r2SCAN+rVV10 gives intermetallic Cs₂NaBi (Cmcm, orthorhombic) an energy spacing of the two uppermost valence bands of 0.00 eV.

r²SCAN predicts that Ba2Pt6SiAs (R-3m) has a bulk modulus of 122 GPa.

HSE gives a fluorine atom occupying a tellurium lattice site (FTe) in cadmium telluride CdTe a transition level ε(+1/-1) measured from the VBM of 1.42 eV and a transition level ε(+1/-1) measured down from the CBM of 0.15 eV.

GGA-PBEsol gives the yttrium tungsten nitride YWN₃ (R3c, rhombohedral) a wavenumber of the lowest-lying optical phonon at the Brillouin zone centre (negative if imaginary) of 120.8 cm⁻¹, an orientationally averaged electronic relative permittivity ε_r,∞ of 13.23 and a directionally averaged long-wavelength refractive index of 3.637.

r2SCAN+U gives FeTiNbO6 (P42nm) a ⟨q_Bader⟩(Fe) of 1.99 e, a ⟨q_Bader⟩(Ti) of 2.43 e, a ⟨q_Bader⟩(Nb) of 2.91 e and a ⟨q_Bader⟩(O) of -1.22 e.

r²SCAN predicts that Li₅(B₂H₇)₂(BH₄)₃ (P2₁/c, monoclinic) has a D_calc of 0.73 g/cm³, a formation energy ΔE_cp relative to the most competing phases of 30 meV atom⁻¹ and a cohesive energy per atom of 3.24 eV atom⁻¹.

GGA-PBEsol predicts that RaPbSe2 (R-3m) has a bulk modulus of 45 GPa.

GGA-PBEsol predicts that ε-In₂S₃ (+1% [112̄0] uniaxial strain, lateral dimensions fixed) has a calculated electronic band gap of 0.37 eV. When unstrained In2S3 (β, I41/amd) is measured, the band gap is 2.0 eV (direct).

r2SCAN+rVV10 gives the thallium indium sulfide TlIn₅S₆ (P2₁/m, monoclinic) an effective mass of electrons of 0.58 mₑ.

r2SCAN+U+rVV10 shifted to the HSE06 gap predicts that Tl2MoOF5 (I4mm) has an index of refraction at 589 nm for light polarized perpendicular to the c-axis of 1.85 and a c-axis refractive index at 589 nm of 2.00.

r2SCAN shifted to the HSE06 gap predicts that LaSeF (P6₃/mmc, hexagonal) has an index of refraction at 589 nm for light polarized perpendicular to the c-axis of 2.47 and a c-axis refractive index at 589 nm of 2.58.

BEEF-vdW predicts that a neutral Nb vacancy in Nb6RuAu (Pm-3) (32-atom cell, from the pure elements) (remark: doubtful: it includes the strain energy of another functional's geometry) has a formation enthalpy of 2.84 eV.